First-principles data

compound  space group  system  theory  remark  result
RaBiO3  R3  -  r2SCAN  -  net moment 0.00 μB/atom
BaGaAl  C2, No. 5  -  r2SCAN  -  colour CIELAB (L*) 75; colour CIELAB (a*) 0.00; colour CIELAB (b*) -3; colour CIELAB (C*) 3
C5H7N5O6  P-1, No. 2  -  r²SCAN+rVV10 shifted to the HSE06 gap  -  onset of direct absorption at 1 per μm 4.23 eV; calculated onset above band gap 0.00 eV; onset of direct absorption at 10 per μm 4.46 eV; direct absorption at 589 nm 0.00 per μm; efficiency of an ideal solar cell 0.5 μm thick by direct absorption 0.0 %
Mn2Fe7Si3  P-1, No. 2  (1-10) slab  r2SCAN  -  surface energy 1.77 J/m2
In3O3N  R-3m  -  r2SCAN  -  energy of formation -1.31 eV/atom
Tl2V3Br8  C2/m, No. 12  -  r²SCAN+U+rVV10  -  mean Bader charge (Tl) 0.71 e; mean Bader charge (V) 1.35 e; mean Bader charge (Br) -0.69 e
cubic YPt3(100) on top of hexagonal hafnium diboride (10-11)  -  -  r²SCAN+rVV10  -  work of separation 4.51 J/m²; shortest distance across 2.09 Å
Y7AlS5  Cmcm, No. 63  -  r2SCAN  -  states at the Fermi level per eV per atom of its element (Y 4d) 0.84; states at the Fermi level per eV per atom of its element (Al 3p) 0.22; states at the Fermi level per eV per atom of its element (S 3p) 0.064
HgGaAlSiAs4  I-4  -  HSE06  -  volume 23.4 Å³/atom
CaCo2In3  Cmcm, No. 63  -  r²SCAN + spin-orbit coupling  -  orbital moments (spins along c, Co) 0.084 μB; orbital moments (spins along a, Co) 0.088 μB
MgO  Fm-3m  Al on Mg's site, in the growth that favours it most  r²SCAN with HSE06 band edges  further charges may be stable  formation energy with Fermi level in mid gap -0.72 eV
CsLiRuF6  P312  -  r2SCAN  -  electron mass (along c) 42 m_e
PbFCl-type NdSF(001) on a tetragonal silver tetrafluoroaurate (100) substrate  -  -  r²SCAN+rVV10 with HSE06 band edges  4f levels left out  valence offset (film less substrate) 0.16 eV; conduction offset (film less substrate) -0.08 eV
AgMnIrCl6  P-31c, No. 163  193Ir Mössbauer effect  r2SCAN  -  isomer shift against Ir metal (Ir) -2.06 mm/s
Ba6Ge2Bi  Immm, No. 71  -  r2SCAN  -  energy of formation -0.69 eV/atom
Rb2CoS2  Ibam  -  r2SCAN  not the ground state  largest spin moment on one atom 2.440 μB